Calculated properties

[r2SCAN+rVV10] TlTaH2Cl8 (P-1, No. 2): Tl 6s orbital occupancy per atom = 2.0, band center ε_6s − E_VBM of occupied Tl states = -2.60 eV, Tl 6p orbital occupancy per atom = 0.7, Ta 5d orbital occupancy per atom = 3.2, H 1s orbital occupancy per atom = 0.4, band center ε_1s − E_VBM of occupied H states = -5.14 eV
[r2SCAN meta-GGA] LaAu2Zn4 (Cmmm, No. 65): La 5d orbital occupancy per atom = 2.4, DOS-weighted average of E − EF over occupied La 5d states = -2.42 eV, La 4f orbital occupancy per atom = 0.2, DOS-weighted average of E − EF over occupied La 4f states = -1.86 eV, Au 5d orbital occupancy per atom = 9.7, DOS-weighted average of E − EF over occupied Au 5d states = -5.08 eV
[r2SCAN+rVV10] La2Fe3 (P-3m1, No. 164): La 5d orbital occupancy per atom = 2.4, DOS-weighted average of E − EF over occupied La 5d states = -1.53 eV, La 4f orbital occupancy per atom = 0.1, DOS-weighted average of E − EF over occupied La 4f states = -1.33 eV, Fe 3d orbital occupancy per atom = 6.7, DOS-weighted average of E − EF over occupied Fe 3d states = -2.43 eV
[r2SCAN meta-GGA] Li8PoO6 (R-3, No. 148): Po 6p orbital occupancy per atom = 1.8, band center ε_6p − E_VBM of occupied Po states = -4.87 eV, O 2p orbital occupancy per atom = 5.3, band center ε_2p − E_VBM of occupied O states = -2.49 eV
[r2SCAN meta-GGA] FeRh12B6 (Im-3, No. 204): Fe 3d orbital occupancy per atom = 6.3, DOS-weighted average of E − EF over occupied Fe 3d states = -4.16 eV, Rh 4d orbital occupancy per atom = 8.2, DOS-weighted average of E − EF over occupied Rh 4d states = -3.10 eV, B 2p orbital occupancy per atom = 2.3, DOS-weighted average of E − EF over occupied B 2p states = -5.53 eV
[r2SCAN meta-GGA] Ga2S3 (Imm2, No. 44): Ga 4s orbital occupancy per atom = 1.0, band center ε_4s − E_VBM of occupied Ga states = -8.13 eV, Ga 4p orbital occupancy per atom = 1.7, S 3p orbital occupancy per atom = 4.6, band center ε_3p − E_VBM of occupied S states = -3.12 eV
[r2SCAN+U] Li2PuTiF8 (I-4, No. 82): F 2p orbital occupancy per atom = 5.6, band center ε_2p − E_VBM of occupied F states = -5.77 eV
[r2SCAN meta-GGA] TiNbAl2 (I-4m2): Ti 3d orbital occupancy per atom = 2.9, DOS-weighted average of E − EF over occupied Ti 3d states = -1.62 eV, Nb 4d orbital occupancy per atom = 4.5, DOS-weighted average of E − EF over occupied Nb 4d states = -2.07 eV, Al 3p orbital occupancy per atom = 2.2, DOS-weighted average of E − EF over occupied Al 3p states = -3.08 eV
[r2SCAN+rVV10] C8H2O4F4·2H2O (P2_1/c, No. 14): F 2p orbital occupancy per atom = 5.2, band center ε_2p − E_VBM of occupied F states = -5.94 eV
[r2SCAN meta-GGA] Pd6Au2Zn (C2/m, No. 12): Pd 4d orbital occupancy per atom = 9.4, DOS-weighted average of E − EF over occupied Pd 4d states = -2.34 eV, Au 5d orbital occupancy per atom = 9.7, DOS-weighted average of E − EF over occupied Au 5d states = -4.02 eV, Zn 3d orbital occupancy per atom = 10, DOS-weighted average of E − EF over occupied Zn 3d states = -6.87 eV
[r2SCAN meta-GGA] FeNi12Sn3 (P4/mmm, No. 123): Sn 5p orbital occupancy per atom = 3.0, DOS-weighted average of E − EF over occupied Sn 5p states = -4.58 eV
[r2SCAN+U] Mn3TiO8 (P6_3mc, No. 186): Mn 3d orbital occupancy per atom = 4.8, band center ε_3d − E_VBM of occupied Mn states = -3.86 eV, Ti 3d orbital occupancy per atom = 1.8, band center ε_3d − E_VBM of occupied Ti states = -3.25 eV, O 2p orbital occupancy per atom = 4.9, band center ε_2p − E_VBM of occupied O states = -2.78 eV
[r2SCAN+rVV10] Ag3(AsF6)I2 (C2/m, No. 12): I 5p orbital occupancy per atom = 5.3, band center ε_5p − E_VBM of occupied I states = -2.60 eV, F 2p orbital occupancy per atom = 5.6, band center ε_2p − E_VBM of occupied F states = -5.29 eV
[r2SCAN+rVV10] Sr2BiGaSe5 (Cmc2_1, No. 36): Bi 6s orbital occupancy per atom = 2.0, band center ε_6s − E_VBM of occupied Bi states = -9.98 eV, Bi 6p orbital occupancy per atom = 2.3, Ga 4s orbital occupancy per atom = 1.1, band center ε_4s − E_VBM of occupied Ga states = -7.04 eV, Ga 4p orbital occupancy per atom = 1.8
[r2SCAN meta-GGA] La6Ni2Al (Immm): La 5d orbital occupancy per atom = 2.3, DOS-weighted average of E − EF over occupied La 5d states = -1.52 eV, La 4f orbital occupancy per atom = 0.2, DOS-weighted average of E − EF over occupied La 4f states = -1.36 eV, Ni 3d orbital occupancy per atom = 8.8, DOS-weighted average of E − EF over occupied Ni 3d states = -2.28 eV
[r2SCAN meta-GGA] Fr3LaSb2O6 (P-3m1, No. 164): Sb 5p orbital occupancy per atom = 1.8, band center ε_5p − E_VBM of occupied Sb states = -2.79 eV, O 2p orbital occupancy per atom = 5.0, band center ε_2p − E_VBM of occupied O states = -1.83 eV
[r2SCAN meta-GGA] filled skutterudite LaFe4P12: La 5d orbital occupancy per atom = 2.3, DOS-weighted average of E − EF over occupied La 5d states = -4.47 eV, La 4f orbital occupancy per atom = 0.3, DOS-weighted average of E − EF over occupied La 4f states = -1.80 eV, Fe 3d orbital occupancy per atom = 7.1, DOS-weighted average of E − EF over occupied Fe 3d states = -1.29 eV
[r2SCAN meta-GGA] Mg2Ni2In (C2/c, No. 15): Ni 3d orbital occupancy per atom = 9.0, DOS-weighted average of E − EF over occupied Ni 3d states = -1.61 eV, In 5s orbital occupancy per atom = 1.5, DOS-weighted average of E − EF over occupied In 5s states = -6.22 eV, In 5p orbital occupancy per atom = 3.1, DOS-weighted average of E − EF over occupied In 5p states = -3.18 eV
[r2SCAN meta-GGA] AgInGa4 (C2/m, No. 12): Ga 4s orbital occupancy per atom = 1.2, DOS-weighted average of E − EF over occupied Ga 4s states = -5.84 eV, Ga 4p orbital occupancy per atom = 2.0, DOS-weighted average of E − EF over occupied Ga 4p states = -4.05 eV
[r2SCAN meta-GGA] Tl3ScCr2Se6 (C2/m, No. 12): Tl 6s orbital occupancy per atom = 1.8, DOS-weighted average of E − EF over occupied Tl 6s states = -5.56 eV, Tl 6p orbital occupancy per atom = 1.0, Sc 3d orbital occupancy per atom = 1.6, Cr 3d orbital occupancy per atom = 4.7, DOS-weighted average of E − EF over occupied Cr 3d states = -2.68 eV
[r2SCAN meta-GGA] Mg2HfIn (P4/mmm, No. 123): Hf 5d orbital occupancy per atom = 3.6, DOS-weighted average of E − EF over occupied Hf 5d states = -1.55 eV, In 5s orbital occupancy per atom = 1.3, DOS-weighted average of E − EF over occupied In 5s states = -6.06 eV, In 5p orbital occupancy per atom = 3.1, DOS-weighted average of E − EF over occupied In 5p states = -2.58 eV
[r2SCAN+U] Fe2Ti3V(PO4)6 (P1, No. 1): Fe 3d orbital occupancy per atom = 6.1, band center ε_3d − E_VBM of occupied Fe states = -4.72 eV, Ti 3d orbital occupancy per atom = 1.9, band center ε_3d − E_VBM of occupied Ti states = -5.70 eV, V 3d orbital occupancy per atom = 3.0, band center ε_3d − E_VBM of occupied V states = -3.17 eV
[r2SCAN+rVV10] Tl4Sc3PaTe8 (R-3m): Tl 6s orbital occupancy per atom = 1.9, DOS-weighted average of E − EF over occupied Tl 6s states = -6.06 eV, Tl 6p orbital occupancy per atom = 1.1, Sc 3d orbital occupancy per atom = 1.7, DOS-weighted average of E − EF over occupied Sc 3d states = -3.03 eV, Pa 6d orbital occupancy per atom = 2.6
[r2SCAN meta-GGA] LiSiON (Pca2_1, No. 29): Si 3p orbital occupancy per atom = 1.1, band center ε_3p − E_VBM of occupied Si states = -4.21 eV, O 2p orbital occupancy per atom = 5.3, band center ε_2p − E_VBM of occupied O states = -2.12 eV, N 2p orbital occupancy per atom = 4.6, band center ε_2p − E_VBM of occupied N states = -3.14 eV